When SnSi2Ge3 [P3m1] is calculated with DFT (PBE), the unit cell volume (Z = 1) is 147.2 Å³ and the volume per atom is 24.54 Å³.